Calculations on Sc3SeS3 [Cm] with r2SCAN meta-GGA yield a mean atomic volume of 21.1 Å³ per atom.